Simulation summary

[r2SCAN] LaPd2Al8 (space group C2/m, no. 12): CIELAB lightness L* = 81, colour parameter a* = 2, b* value = 0.00, metric chroma C*ab = 2